Computed values

Formula & Symmetry & System & Method & Remark & Result \\
\hline
KDyS2 & R-3m, #166 & - & r²SCAN and r²SCAN+rVV10 & - & highest polar LO phonon frequency 304 cm⁻¹ \\
P21/m TaSe3(10-1) on R-3m RbLuO2(0001) & - & - & r²SCAN+rVV10 with HSE06 band edges & this method failed a lab check: a barrier's change between two metals on one substrate & n-type barrier height 4.44 eV; p-type barrier height 0.732 eV \\
Y2Cu5Zn5 & Pmmm, #47 & - & DFT-r2SCAN & - & reflectance at 450 nm 38 %; reflectance at 550 nm 66 %; reflectance at 633 nm 76 %; reflectance at 650 nm 77 % \\
InTaS2 & P-6m2 & - & DFT-r2SCAN & - & absolute value of the nuclear quadrupole coupling constant of tantalum 807 MHz; highest Ta NQR frequency 173 MHz; sulfur electric field gradient (V_zz) 1.08 ×10²¹ V/m²; (V_xx − V_yy)/V_zz at the S site 0.00; absolute value of the nuclear quadrupole coupling constant of sulfur 1.80 MHz; highest S NQR frequency 0.902 MHz \\
amorphous SiMgTaOx (Si:Mg:Ta = 79:16:5) & - & - & DFT-HSE06 & a learned potential made the glass & calculated band gap E_g including band-tail states 5.406 eV \\
Pd2TiAl & P4/mmm, #123 & - & DFT-r2SCAN & - & number of electrons in occupied 4d states per Pd atom 9.3; centroid of the occupied Pd 4d PDOS (E_F = 0) -4.06 eV; number of electrons in occupied 3d states per Ti atom 2.8; centroid of the occupied Ti 3d PDOS (E_F = 0) -1.76 eV; number of electrons in occupied 3p states per Al atom 2.3; centroid of the occupied Al 3p PDOS (E_F = 0) -4.30 eV \\
Au4Zn3In & Pmma, #51 & - & DFT-r2SCAN & - & E_form -0.18 eV atom⁻¹ \\
Sc2HfZr4 & R3m, #160 & - & DFT-r2SCAN & - & hafnium electric field gradient (V_zz) 13.2 ×10²¹ V/m²; (V_xx − V_yy)/V_zz at the Hf site 0.00; absolute value of the nuclear quadrupole coupling constant of hafnium 1078 MHz; highest Hf NQR frequency 231 MHz \\
Pt2Ag3Au3 & Fmmm, #69 & - & HSE12 & - & calculated energy band gap 0.00 eV \\
Se3S5 & P1, #1 & - & PBEsol+D3 & doubtful: it includes the strain energy of another functional's geometry & E_form 0.01 eV atom⁻¹ \\
Chevrel-phase ErMo6Se8 & - & - & DFT-r2SCAN & - & Im ε_inter at ħω = 0.5 eV 8.6; Im ε_inter at ħω = 0.75 eV 4.0; Im ε_inter at ħω = 1 eV 2.3; Im ε_inter at ħω = 1.25 eV 2.6; Im ε_inter at ħω = 1.5 eV 5.5; Im ε_inter at ħω = 2 eV 12 \\
KBiSe2 & R-3m & at 300 K & r²SCAN+rVV10 & - & median phonon mean free path for heat conduction 7.6 nm; κ-weighted median phonon speed 1.6 km s⁻¹; median lifetime of heat-carrying phonons 5.3 ps \\